r2SCAN+U run on WNb2MnLi4O12 (space group #1) finished: mean Bader charge (Li) = 0.90 e, mean Bader charge (Mn) = 2.05 e, mean Bader charge (Nb) = 2.88 e, mean Bader charge (W) = 3.24 e, mean Bader charge (O) = -1.22 e
r2SCAN run on AlPt4Sc2Si3 (space group #115) finished: mean Bader charge (Sc) = 1.68 e, mean Bader charge (Pt) = -2.01 e, mean Bader charge (Al) = 2.13 e, mean Bader charge (Si) = 0.84 e
r2SCAN run on RhBa2KH8 (space group #164) finished: mean Bader charge (K) = 0.81 e, mean Bader charge (Ba) = 1.49 e, mean Bader charge (Rh) = 0.08 e, mean Bader charge (H) = -0.48 e
r2SCAN run on RuNi4Nb (space group #216) finished: mean Bader charge (Nb) = 1.39 e, mean Bader charge (Ni) = -0.25 e, mean Bader charge (Ru) = -0.38 e
r2SCAN+U run on KCeCu2Cl8 (space group P-1) finished: mean Bader charge (K) = 0.89 e, mean Bader charge (Ce) = 2.23 e, mean Bader charge (Cu) = 0.87 e, mean Bader charge (Cl) = -0.61 e
r2SCAN+rVV10 run on tetradymite (Bi2Te2S) finished: mean Bader charge (Bi) = 0.95 e, mean Bader charge (Te) = -0.45 e, mean Bader charge (S) = -1.00 e
r2SCAN run on Pt4GaSn (space group P4/mmm) finished: mean Bader charge (Pt) = -0.53 e, mean Bader charge (Ga) = 0.94 e, mean Bader charge (Sn) = 1.18 e
r2SCAN run on Zn5Co5La2 (space group #47) finished: mean Bader charge (La) = 1.39 e, mean Bader charge (Co) = -0.32 e, mean Bader charge (Zn) = -0.24 e
r2SCAN run on In4Ag2Zr3 (space group #12) finished: mean Bader charge (Zr) = 1.15 e, mean Bader charge (Ag) = -0.81 e, mean Bader charge (In) = -0.46 e
r2SCAN+U+rVV10 run on Fe2CoBr8 (space group #12) finished: mean Bader charge (Co) = 1.14 e, mean Bader charge (Fe) = 1.41 e, mean Bader charge (Br) = -0.49 e
r2SCAN run on ZrSc5 (space group #8) finished: mean Bader charge (Sc) = 0.58 e, mean Bader charge (Zr) = -2.59 e
r2SCAN run on RuCoW (space group #46) finished: mean Bader charge (W) = 0.78 e, mean Bader charge (Co) = -0.41 e, mean Bader charge (Ru) = -0.37 e